Ta5Ru in C2/m, #12 by r²SCAN => V/N 17.1 Å³/atom
Ba6NSe2I3 in C2/m by r2SCAN+rVV10 => 5p orbital population per I atom (occupied states) 5.6, centroid of the occupied I 5p PDOS (EF = 0) -5.39 eV
anti-Ruddlesden–Popper Ba4As2O in I4/mmm by r2SCAN+rVV10 => theoretical density 5.23 g/cm3, formation energy with respect to competing phases -26 meV/atom, crystal binding energy relative to isolated atoms 4.36 eV per atom
V4AuGaC2 in P-6m2, #187 by r²SCAN => phonon energy ħω below which 50% of the resistivity ρ(77 K) arises 16 meV
La2ScSi2 in Immm, #71 by HSE => calculated E_gap 0.00 eV
Cs4MnGe3Br12 in Im-3m, #229 by r2SCAN+U+rVV10 shifted to the HSE06 gap => 589 nm absorption coefficient due to k-conserving transitions 0.52 per μm, maximum theoretical PV efficiency for a 0.5-micrometer-thick absorber (direct absorption only) 19.7 %
bixbyite In2O3 in Ia-3, S on O's site by r2SCAN with HSE06 band edges (remark: further charges may be stable) => (+4/+2) defect level below the bottom of the conduction band 1.52 eV, (+2/0) defect level above the top of the valence band 1.46 eV, (+2/0) defect level below the bottom of the conduction band 1.13 eV
BaLa2(Te3O8)(TeO3)2 in C2/c, #15 by r²SCAN => C11 83.0 GPa, C12 29.5 GPa, C13 15.6 GPa, C22 70.7 GPa, C23 44.9 GPa, C33 120 GPa
WReC2 in P63/mmc by r²SCAN => theoretical density 16.04 g/cm3, formation energy with respect to competing phases 172 meV/atom, crystal binding energy relative to isolated atoms 7.63 eV per atom, density of states at the Fermi level 0.22 per eV per atom
Ce3EuO4Cl4 in Pmm2, #25 by r2SCAN+U => europium site moment 6.34 Bohr magnetons
Mn2Zr2CSn2 in I4/mmm, #139 by HSE (remark: doubtful: it includes the strain energy of another functional's geometry) => enthalpy of formation -0.36 eV per atom
Ti4MnCo5 in P4/mmm by r²SCAN => d ln M/d ln V 1.36, K 161 GPa
BiTe2 in C2/m, #12, sheet, 3 layers by r2SCAN+D3(BJ) => cleavage energy Ecl 0.43 J/m²
ZrS in P4/nmm, Mg substituting for Zr, 1 in 16 by r²SCAN (remark: doubtful) => ΔE_sub 0.61 eV
Zn2AlO2N in Cmc2_1, #36, neutral O monovacancy (VO), O-rich by r²SCAN => unrelaxed defect formation energy 5.53 eV, net magnetic moment change Δμ 0.0 Bohr magnetons
MnFe3Co2Ni2 in Amm2, #38, at 5 GPa by GGA-PBEsol (remark: doubtful) => first-shell Fe bond distance (max.) 2.475 angstrom, volumetric change -2.409 %
Sr6MgAg5 in Immm, #71 by r²SCAN => ε2 at 3 eV excluding the intraband (Drude) term 6.3, ε2 at 5 eV excluding the intraband (Drude) term 3.2
Fr2NaTmCl6 in Fm-3m, #225 by r2SCAN+rVV10 shifted to the HSE06 gap (remark: 4f levels left out) => static refractive index n(0) 1.71, high-frequency dielectric constant 2.91, index of refraction at 589 nm 1.73, Vd 47, absorption threshold for vertical transitions at α = 1 μm⁻¹ 6.88 eV, calculated optical absorption onset relative to Eg 0.14 eV
NbW3S4Se4 in P-6m2, #187 by GFN1-xTB (tight binding) => density of states within about 0.4 eV of the Fermi energy 0.446 states/eV per atom
W5Mo7 in C2/m, #12 by LDA (remark: doubtful) => density of states within about 0.4 eV of the Fermi energy 0.560 states/eV per atom
Ga3Al4P6As in R3m, #160 by MACE-MPA-0 (machine-learned potential) => isotropic shear modulus μ (Hill approximation) 42.64 GPa, polycrystalline Young's modulus (Hill) 110.0 GPa, c11 154.7 GPa, c12 60.18 GPa, c13 48.87 GPa, c33 161.5 GPa
Cu2HgGeSe2S2 in C2, #5, Cu-site Mg (MgCu), in the growth that favours it most by r2SCAN with HSE06 band edges => midgap formation energy 0.34 eV
Li2MgZrO4 in I-4m2, #119 by derived from the RPA on the volume (on r2SCAN's orbitals) => density calculated in the random-phase approximation 4.053 g/cm3
MgZnO2 in Pmmn, +1% biaxial strain in the (100) plane by GGA-PBEsol => lowest ω_opt(Γ) (< 0 if imaginary) 128.2 cm⁻¹, lattice thermal conductivity (κxx + κyy + κzz)/3 at 300 K 10.10 W/m-K, Tr(κL)/3 at 300 K with zero isotopic mass variance 10.23 W/m-K